Computed values

## Ge, O–P defect pair (O_{i}–P_{Ge})
HSE06 results
association energy (positive = bound) for P_{Ge}[+] + O_{i}[0] → (P_{Ge}-O_{i})[+]: 0.53 eV

## Al substituting for Si at the TiSi(010)/Si(110) interface, 1.59 × 10¹⁴ atoms per square centimeter
HSE06 results
remark: the contact is strongly strained; an idealized interface; the same calculation in r2SCAN failed its lab check
energy difference ΔE for Si-site substitution in bulk-like Si, measured from the main interface site: 1.60 eV
dopant energy on the Si lattice site in the third Si atomic layer from the interface, relative to the primary interface site: 1.11 eV
relative energy when substituting for Si in the first Si atomic layer (main interface site = 0): 0.00 eV
E(Si site, bulk TiSi) − E(main interface site): 1.42 eV

## Ba2 Ge1 (Pnma)
r2SCAN results
ΔEf: -0.6 eV per atom

## CsYZnBr6 (P312)
r²SCAN+rVV10 results
volume per atom: 38 Å3/atom

## Os(0001) bonded to SrO(110) (rock salt structure)
r²SCAN+rVV10 with HSE06 band edges results
φBn: 1.86 eV

## Ga3 Ir4 Mg1 (R-3m)
r2SCAN results
unscreened Drude plasma frequency ħω_p: 5.36 eV
minimum unscreened plasma energy over polarizations: 5.02 eV
lowest plasmon energy: 19.81 eV
fraction of incident sunlight absorbed by an opaque specimen: 46 %
T_vis of a 10 nm film: 29 %
bandwidth of hyperbolic dispersion: 0.00 eV

## Ca2In5Bi (Pbam)
r2SCAN results
CIE L*: 91
CIELAB a* (+ red, − green): 0.00
colour coordinate b*: 1
C*: 1

## As1 Au1 F6 (C2/c)
HSE06 results
computed min. direct gap: 3.52 eV
computed energy gap including spin-orbit interaction: 3.13 eV
computed lowest direct energy gap with spin–orbit effects: 3.25 eV

## Si1 Te4 Zr1 (Cmc21), at a temperature of 300 K
r²SCAN+rVV10 results
median vg (heat carriers, highest-κ direction): 1.5 km/s
median relaxation time of heat-carrying phonons along the highest-κ direction: 24 ps

## Ag2 Hg1 S2 Se2 Si1 (Fmm2), electron carriers
r²SCAN + SOC results
remark: The undoped crystal's own electrons and holes change the coefficient by 10 μV/K or more up to 10¹⁸ per cm³ at 600 K and up to 10¹⁹ at 900 K, and the second set's often at heavier doping and lower temperature too. Those values hang on the gap, and on giving electrons and holes the same relaxation time. r2SCAN usually makes a gap too narrow. HSE06 gives these bands a gap of 1.08 eV
maximum power factor per unit relaxation time (PF/τ) at 300 K: 2.2 ×10¹⁰ W/(m K² s)
maximum power factor per unit relaxation time (PF/τ) at 600 K: 11 ×10¹⁰ W/(m K² s)
maximum power factor per unit relaxation time (PF/τ) at 900 K: 22 ×10¹⁰ W/(m K² s)

## ZnPt2Si2 (C2/m)
r2SCAN results
near-Fermi-level density of states (DOS, window half-width ≈ 0.2 eV): 0.262 states/eV per atom

## K4 O10 Ta3 (I4/mmm)
r2SCAN results
remark: the magnetic order is undecided
largest local moment: 0.19 Bohr magnetons
saturation magnetisation μ_0M_s: 0.05 T
abs((N_↑ − N_↓)/(N_↑ + N_↓)) at EF: 85 %
energy change from FM to the most stable non-FM ordering: 0.0 meV per magnetic atom

## cobaltite (CoAsS), p-type transport
HSE06 + SOC results
maximum power factor per unit relaxation time (PF/τ) at 300 K: 32 ×10¹⁰ W/(m K² s)
maximum power factor per unit relaxation time (PF/τ) at 600 K: 87 ×10¹⁰ W/(m K² s)
maximum power factor per unit relaxation time (PF/τ) at 900 K: 130 ×10¹⁰ W/(m K² s)

## Ni(HSeO3)2·4H2O (C2/c)
r²SCAN+U+rVV10 shifted to the HSE06 gap results
E_onset (direct absorption, α = 1/μm): 5.86 eV
computed offset of the absorption onset above the band gap: 0.06 eV
E_onset (direct absorption, α = 10/μm): 6.34 eV
direct-transition absorption coefficient α(589 nm): 0.00 per μm
photovoltaic efficiency limit of a 0.5 μm film from direct optical transitions: 0.0 %

## Pt2 S6 Zr1 (C2/m), -1.5% [010] uniaxial strain
rev-vdW-DF2 results
strain energy per atom: 2.220 meV/atom
stress along the uniaxial loading direction (positive for tension): -2.335 GPa

## Au1 K3 Se2 (R-3c)
r²SCAN+rVV10 results
Pugh's ratio B/G: 2.48
longitudinal elastic wave velocity (vl): 2.88 km/s
transverse sound velocity: 1.48 km/s
average sound velocity: 1.65 km/s
θ_Debye: 152 K
minimum phonon thermal conductivity: 0.31 W/(m K)